Computed values

r2SCAN gives MgTiIrGa intermetallic (F$\bar{4}$3m) a vibrational entropy (50 K) of 9.6 J/(mol K), a vibrational entropy (100 K) of 35.2 J/(mol K), a vibrational entropy (200 K) of 82.8 J/(mol K), a vibrational entropy (298 K) of 117.6 J/(mol K), a vibrational entropy (600 K) of 183.6 J/(mol K) and a vibrational entropy (1000 K) of 234.0 J/(mol K). r²SCAN+rVV10 gives AuSbTe (C2/c) a vibrational entropy (50 K) of 26.4 J/(mol K), a vibrational entropy (100 K) of 61.8 J/(mol K), a vibrational entropy (200 K) of 108.0 J/(mol K), a vibrational entropy (298 K) of 136.8 J/(mol K), a vibrational entropy (600 K) of 188.7 J/(mol K) and a vibrational entropy (1000 K) of 226.5 J/(mol K).